We ran r2SCAN+U on the (1 0 -1) face of VCdO3 [P2_1/c, No. 14] (on: anion) and found that its anion-site hydrogen adsorption energy ΔE_ads is -0.86 eV.